Calculated properties

SnGe3 (P3m1) by PBE → volume of the unit cell 109.2 Å³, number of atoms in the cell 4
MoOS (P4/nmm) by r2SCAN (remark: doubtful: it relaxed to a cell whose proportions differ from the given one's by over 8%) → volume of the unit cell (Z = 2) 86.08 Å³
cesium tin bromide (P-1) by r²SCAN+rVV10 → volume of the unit cell (Z = 4) 749.4 Å³
NiCuAl2 (Imm2) by PBEsol → volume of the unit cell 101.5 Å³, number of atoms in the cell 8